According to DFT (r2SCAN), orthorhombic Pt₆Mg₅Ge (Cmmm) has a small-sphere absorption in water over the 400–700 nm range of 18 μm²/μm³ and a small-sphere absorption in water over the 700–1350 nm range of 5.0 μm²/μm³.
According to HSE06 + SOC, electrons in Y4C7 (P21/c) has a largest ratio of power factor to scattering time at 300 K of 4.3 ×10¹⁰ W/(m K² s), a largest ratio of power factor to scattering time at 600 K of 12 ×10¹⁰ W/(m K² s) and a largest ratio of power factor to scattering time at 900 K of 24 ×10¹⁰ W/(m K² s).
According to r2SCAN+rVV10, Mg2SnBi (P1) has a first-neighbor distance r(Mg–Bi) of 2.87 Å and a first-neighbor distance r(Mg–Sn) of 2.89 Å.
At the hybrid DFT (HSE06) level, triclinic C₁₆H₁₀FNOS (P-1) shows a calculated direct gap E_g^dir of 3.33 eV and a calculated fundamental gap including spin–orbit effects of 3.20 eV.
According to DFT (r2SCAN), monoclinic Au₃Pt₂La₂ (C2/m) has an avg. Bader vol. (La) of 20.5 Å³, an avg. Bader vol. (Pt) of 23.3 Å³ and an avg. Bader vol. (Au) of 22.3 Å³.
According to DFT (r2SCAN), cubic W₃Te (Pm-3n) (with the lattice vectors of Nb₃Te) has an average nearest-neighbour interatomic distance of 2.713 Å and a ⟨d_NN⟩ (W site, 14-fold coordination) of 3.062 Å.
At the DFT (r2SCAN) level, tetragonal InFe₂CuSe₄ (I-42m) (at a temperature of 300 K) shows a κ_ph ∥ a of 7.9 W m-1 K-1, a lattice thermal conductivity along the b axis of 7.9 W m-1 K-1 and a phonon thermal conductivity parallel to c of 7.3 W m-1 K-1.
At the DFT (r2SCAN) level, Sn2AsTe (R-3m) (remark: without LO-TO splitting) shows a top zone-centre optical mode of 138 cm-1.
At the SevenNet-0 (machine-learned potential) level, a (100)-oriented surface of monoclinic ZnHgCdS₃ (P2₁) (12.0 Å thin film) shows a surface energy σ of 0.3 J/m2.
At the r2SCAN with HSE06 band edges level, a N_O center in monoclinic Ga₆Sr₅O₁₄ (P2₁/c) (4e site at (0.34, 0.24, 0.64), most favorable growth conditions for the defect) shows an E_form (E_F at midgap) of 2.11 eV.
According to DFT (r2SCAN), tetragonal IrRuLaP₂ (P4/nmm) has a reflectance trough wavelength of 600 nm and a minimum reflectance of the dip of 39 %.
At the r2SCAN + SOC level, Ca2SiO3(OH)2 (Pbca) shows a r2SCAN E_g w/ SOC of 5.42 eV.